First-principles data

Q: What does r2SCAN with HSE06 band edges give for Cr_Sn in olivine-type Mg2SnS4 (Δμ at the growth limit of lowest defect ΔH_f)?
A: The formation energy with Fermi level in mid gap is 1.28 eV.

Q: What does r2SCAN with HSE06 band edges give for Sn vacancy in chalcopyrite ZnSnN2 (I-42d) (in equilibrium with the phases into which the crystal would decompose) (remark: further charges may be stable)?
A: The formation energy with Fermi level in mid gap is 4.38 eV.

Task: estimate the r2SCAN with HSE06 band edges result for Mg_Li in LiSr2(CN2)Br3 (Fd-3m, no. 227) (Δμ at the growth limit of lowest defect ΔH_f) (remark: further charges may be stable).
Answer: formation energy with Fermi level in mid gap 0.41 eV

Task: estimate the r2SCAN with HSE06 band edges result for interstitial Mg in HfSiO4 (I41/amd) (in the growth that favours it most) (remark: further charges may be stable).
Answer: formation energy with Fermi level in mid gap 1.95 eV

Q: What does r2SCAN with HSE06 band edges give for V_Ru in cubic RuTe2 (Δμ at the growth limit of lowest defect ΔH_f) (remark: further charges may be stable)?
A: The formation energy with Fermi level in mid gap is 0.91 eV.

Q: What does r2SCAN+rVV10 with HSE06 band edges give for Te_Se in ordered ZnTe0.5Se0.5 (P3m1, no. 156) (Δμ at the growth limit of lowest defect ΔH_f)?
A: The formation energy with Fermi level in mid gap is -0.08 eV.

Q: What does r2SCAN+rVV10 with HSE06 band edges give for F_Te in ordered MgTe0.5Se0.5 (P3m1, no. 156) (Δμ at the growth limit of lowest defect ΔH_f) (remark: further charges may be stable)?
A: The formation energy with Fermi level in mid gap is 0.68 eV.

Q: What does r2SCAN with HSE06 band edges give for In_Zn in cubic ZnSe (Δμ at the growth limit of lowest defect ΔH_f)?
A: The formation energy with Fermi level in mid gap is 0.10 eV.

Task: estimate the r2SCAN with HSE06 band edges result for N_Se in orthorhombic BaCu2Se2 (4c site at fractional coordinates (0.34, 0.25, 0.46), growth optimized for forming this defect) (remark: further charges may be stable).
Answer: formation energy with Fermi level in mid gap 3.34 eV

Task: estimate the r2SCAN with HSE06 band edges result for V_Sr in SrAu2O4 (I41/a, no. 88) (in equilibrium with the host's decomposition products) (remark: further charges may be stable).
Answer: formation energy with Fermi level in mid gap 4.57 eV

Task: estimate the r2SCAN+rVV10 with HSE06 band edges result for H_i in CsTmZnSe3 (Cmcm, no. 63) (Δμ at the growth limit of lowest defect ΔH_f).
Answer: formation energy with Fermi level in mid gap 2.13 eV

Q: What does r2SCAN with HSE06 band edges give for V_Lu in LuBiO3 (Pnma, no. 62) (Δμ at the growth limit of lowest defect ΔH_f)?
A: The formation energy with Fermi level in mid gap is -0.21 eV.

Q: What does r2SCAN+rVV10 with HSE06 band edges give for N_Te in Rb2TbScTe4 (P2/m, no. 10) (2m site (0.24, 0, 0.7), most favorable growth conditions for the defect)?
A: The formation energy with Fermi level in mid gap is 1.90 eV.

Q: What does r2SCAN with HSE06 band edges give for V_In in AgAuIn2O4 (P-6m2, no. 187) (in equilibrium with the host's decomposition products) (remark: further charges may be stable)?
A: The formation energy with Fermi level in mid gap is 1.60 eV.

Task: estimate the r2SCAN with HSE06 band edges result for N on O's site in scheelite-type LuVO4 (I41/a) (in the growth that favours it most) (remark: further charges may be stable).
Answer: formation energy with Fermi level in mid gap 2.98 eV

Q: What does r2SCAN+rVV10 with HSE06 band edges give for Mg_Ga in Sr2GaSiP (P21/m, no. 11) (Δμ at the growth limit of lowest defect ΔH_f)?
A: The formation energy with Fermi level in mid gap is 0.95 eV.

Q: What does r2SCAN with HSE06 band edges give for V_Mg in Mg5CdO6 (C2/m, no. 12) (4h site at (0, 0.17, 0.5), under the most favorable growth conditions for the defect) (remark: further charges may be stable)?
A: The formation energy with Fermi level in mid gap is 0.84 eV.

Task: estimate the r2SCAN with HSE06 band edges result for N on Se's site in chalcopyrite CuBSe2 (I-42d) (in the growth that favours it most).
Answer: formation energy with Fermi level in mid gap 2.06 eV

Q: What does r2SCAN with HSE06 band edges give for H_i in Bi4Ta2O11 (P-1, no. 2) (Δμ at the growth limit of lowest defect ΔH_f)?
A: The formation energy with Fermi level in mid gap is 0.20 eV.

Q: What does r2SCAN with HSE06 band edges give for H_i in β-Mg2P2O7 (Δμ at the growth limit of lowest defect ΔH_f)?
A: The formation energy with Fermi level in mid gap is 1.60 eV.

Task: estimate the r2SCAN with HSE06 band edges result for O on F's site in MgAu2F8 (P21/c) (site 4e at 0.07 0.1 0.19, in the growth that favours it most).
Answer: formation energy with Fermi level in mid gap 2.15 eV

Task: estimate the r2SCAN with HSE06 band edges result for As_Ge in zinc blende Ge0.5Si0.5 (F-43m, no. 216) (Δμ at the growth limit of lowest defect ΔH_f) (remark: further charges may be stable).
Answer: formation energy with Fermi level in mid gap 0.62 eV

Task: estimate the r2SCAN with HSE06 band edges result for Al on Zn's site in Rb2ZnH4 (Pnma) (in equilibrium with the phases into which the crystal would decompose).
Answer: formation energy with Fermi level in mid gap -0.19 eV

Q: What does r2SCAN with HSE06 band edges give for V_As in BeSnAsP (I212121, no. 24) (Δμ at the growth limit of lowest defect ΔH_f)?
A: The formation energy with Fermi level in mid gap is 1.42 eV.